First-principles data

At the DFT (r2SCAN) level, AlAs₂In₂N [#119] shows a conventional cell volume (Z = 2) of 261.4 Å³.

According to DFT (r2SCAN), CaH₆RuY [#216] has a conventional cell volume of 361.8 Å³, a number of formula units Z of 4 and a volume per atom of 10.05 Å³.

According to DFT (PBEsol), HfS₂Sn [#166] has a conventional cell volume (hexagonal axes, 12 atoms) of 272.6 Å³.

At the DFT (r2SCAN) level, zinc indium telluride [#121] shows a conventional cell volume (14 atoms) of 482.6 Å³.

According to DFT (PBEsol), CoFe₂ [#63] (remark: doubtful) has a conventional cell volume of 121.9 Å³ and a number of atoms in the cell of 12.

At the r2SCAN+rVV10 level, Ru2I3Br3 [Pm] shows a conventional cell volume of 238.5 Å³ and a number of formula units Z of 1.

At the rVV10 level, AlInS₆Zn₃ [#160] shows a conventional cell volume (hexagonal axes) of 694.9 Å³ and a number of formula units Z of 3.

At the r2SCAN+rVV10 level, InGa7N8 [Cm] shows a conventional cell volume of 377.0 Å³ and a number of formula units Z of 2.

According to GFN1-xTB (tight binding), AlAs₂Ga₂P [#119] has a conventional cell volume of 272.0 Å³, a number of atoms in the cell of 12 and a volume per atom of 22.67 Å³.

At the DFT (r2SCAN) level, Au₄PtY₅ [#123] shows a conventional cell volume of 226.5 Å³ and a number of formula units Z of 1.

According to rVV10, AlBiSe3 [C2/m] has a conventional cell volume (Z = 4) of 592.9 Å³ and a volume per atom of 29.65 Å³.

At the hybrid DFT (HSE06) level, CrGaO₆V₂ [#146] shows a conventional cell volume (hexagonal axes, Z = 3) of 296.1 Å³.

According to PET-OMat-S (machine-learned potential), delafossite PdCoO2 [R-3m] has a conventional cell volume (hexagonal axes) of 126.1 Å³ and a number of atoms in the cell of 12.

At the DFT (r2SCAN) level, AuGaSe₂ [#5] shows a conventional cell volume (Z = 2) of 193.4 Å³.

At the PBE+D3(BJ) level, MoS₃Se₅W₃ [#156] shows a conventional cell volume of 226.6 Å³ and a number of atoms in the cell of 12.

According to DFT-LDA, CdMgTe₂ [#115] has a conventional cell volume of 131.2 Å³ and a number of formula units Z of 1.

At the DFT (r2SCAN) level, Ag₆Au₂Zn [#12] shows a conventional cell volume of 308.3 Å³ and a number of atoms in the cell of 18.

At the PBE+D3(BJ) level, Mo₂NbS₈Ta [#187] shows a conventional cell volume (12 atoms) of 215.8 Å³ and a volume per atom of 17.98 Å³.

At the r2SCANh level, tetragonal spinel LiZnNbO4 [P4322] shows a conventional cell volume (Z = 4) of 306.6 Å³ and a volume per atom of 10.95 Å³.

At the DFT (r2SCAN) level, Au₈Bi₇O₂₄Y [#6] shows a conventional cell volume (40 atoms) of 585.6 Å³.

At the DFT (r2SCAN) level, LiSnF3 [R3m] (remark: doubtful: two programs disagree under PBEsol) shows a conventional cell volume (hexagonal axes, 15 atoms) of 196.4 Å³ and a volume per atom of 13.09 Å³.

At the r2SCAN+rVV10 level, Ag3SCl [R3m] shows a conventional cell volume (hexagonal axes, 15 atoms) of 340.9 Å³ and a volume per atom of 22.73 Å³.

At the r2SCAN0 level, alpha-Bi2O3 [P21/c] shows a conventional cell volume (Z = 4) of 333.8 Å³ and a volume per atom of 16.69 Å³.

At the DFT (r2SCAN) level, Bi₄CaMgMn₂ [#25] shows a conventional cell volume of 219.1 Å³ and a number of atoms in the cell of 8.

According to r2SCAN+rVV10, K₃Sc₄Te₈ [#166] has a conventional cell volume (hexagonal axes) of 1496 Å³ and a number of atoms in the cell of 45.

At the DFT (PBEsol) level, CdMgO₆Pt₂ [#146] shows a conventional cell volume (hexagonal axes, 30 atoms) of 332.5 Å³.

According to DFT (r2SCAN), Ga₂P₄Sr₃ [#15] has a conventional cell volume of 898.6 Å³ and a number of atoms in the cell of 36.

At the DFT (r2SCAN) level, Ba3Ga4O9 [P-1] shows a conventional cell volume of 536.0 Å³ and a number of atoms in the cell of 32.

According to DFT (PBE), rocksalt tantalum nitride has a conventional cell volume (8 atoms) of 86.39 Å³.

According to HSE06+D3(BJ), F₄GaHg [#2] has a conventional cell volume (Z = 2) of 173.7 Å³.

According to PET-OMat-S (machine-learned potential), L10 VIr [P4/mmm] has a conventional cell volume of 27.81 Å³ and a number of atoms in the cell of 2.

At the DFT (r2SCAN) level, Nb7Mo [I4/mmm] shows a conventional cell volume of 282.4 Å³ and a number of formula units Z of 2.